compound	space group	case	functional	remark	result	observed
Ti4CoSn	P4/mcc	-	r2SCAN meta-GGA	-	electron occupation of the 5p subshell per tin atom 3.2; centre of gravity of the occupied Sn 5p states with respect to the Fermi energy -3.34 eV	-
LaAuSnTe3	P21/m	-	r²SCAN+rVV10	-	mean Bader atomic volume of lanthanum 23.5 Å^3; mean Bader atomic volume of gold 23.1 Å^3; mean Bader atomic volume of tin 24.4 Å^3; mean Bader atomic volume of tellurium 38.7 Å^3	-
AcOH	F-43m	(110) surface, 8.3 Å film	HSE06 hybrid DFT	-	computed minimum direct energy gap 4.029 eV	-
Rb2LiScH6	Fm-3m	-	DFT (PBEsol)	-	elastic Debye temperature θD 340.2 K	-
CrIr	Pmma	(100)-oriented surface, 6.3 Å film	DFT (PBEsol)	-	work function 5.06 eV	-
Th2O(AsO3)(AsO4)	Cm	-	r2SCAN meta-GGA	-	electron band mass 3.10 m₀	-
Bi2S3	R-3m	-	DD-r²SCANH with spin-orbit coupling	-	DD-r²SCANH Eg(min. direct) − Eg(fundamental) 0.11 eV	-
ScZrNiCu	Amm2	-	r2SCAN meta-GGA	-	Ni–Cu nearest-neighbor distance 2.61 Å; Zr–Ni nearest-neighbor distance 2.68 Å; Sc–Cu nearest-neighbor distance 2.70 Å	-
NaLiTlSb	F-43m	-	r2SCAN meta-GGA	-	electron occupation of the 6s subshell per thallium atom 1.8; VBM-referenced center of mass of the occupied Tl 6s partial DOS -5.76 eV; electron occupation of the 6p subshell per thallium atom 1.7; electron occupation of the 5s subshell per antimony atom 1.7; VBM-referenced center of mass of the occupied Sb 5s partial DOS -8.35 eV; electron occupation of the 5p subshell per antimony atom 4.1	-
open-framework Si (Si24)	Cmcm	-	GFN1-xTB (tight binding)	-	directionally averaged hole effective mass (harmonic mean) 0.451 m₀	Si (phase not stated): hole mass = 0.16 m_e (smallest effective mass)
monoclinic AlNbO4	C2/m	H interstitial (H(i))	r²SCAN with HSE06 band edges	-	photoluminescence linewidth at 300 K for recombination of a valence-band hole with the defect in charge state 0 0.69 eV	-
Sr2BiV3O11	P-1	free carriers (electrons)	r²SCAN + spin-orbit coupling	The electrons are so heavy that they may hop rather than move in bands, which the calculation assumes	Seebeck coefficient α for a doping density of 1e+18/cm³ at 600 K -766 uV/K; Seebeck coefficient α for a doping density of 1e+19/cm³ at 600 K -567 uV/K; Seebeck coefficient α for a doping density of 1e+20/cm³ at 600 K -368 uV/K; Seebeck coefficient α for a doping density of 1e+21/cm³ at 600 K -165 uV/K	-
Sc3Rh3Ge2Si	P-62m	-	r2SCAN meta-GGA	-	electron occupation of the 4p subshell per germanium atom 3.2; centre of gravity of the occupied Ge 4p states with respect to the Fermi energy -2.94 eV; electron occupation of the 3p subshell per silicon atom 2.8; centre of gravity of the occupied Si 3p states with respect to the Fermi energy -4.07 eV	-
BiScO4	Cmmm	(010)-oriented surface, O-terminated, with BiScO2 beneath, from the bulk band edges	HSE06 hybrid DFT	-	valence band maximum below the vacuum level 8.61 eV	-
La4SnPSe2	P2/m	-	r²SCAN+rVV10	-	La 5d contribution to N(EF) in states per eV per La atom 0.45; La 4f contribution to N(EF) in states per eV per La atom 0.073; Sn 5s contribution to N(EF) in states per eV per Sn atom 0.001; Sn 5p contribution to N(EF) in states per eV per Sn atom 0.19; P 3p contribution to N(EF) in states per eV per P atom 0.052; Se 4p contribution to N(EF) in states per eV per Se atom 0.052	-
orthorhombic SiSe2	-	-1.5% biaxial strain in the (001) plane	HSE06@PBE	-	computed band gap Eg 2.49 eV	unstrained SiSe2 (phase not stated): band gap = 2.4 eV